DFT results

[DFT-PBEsol] triclinic Co3 Ni1 Pd2 Pt6 (space group P-1, #2): mean distance from Pd to its 12 nearest neighbours = 2.696 Å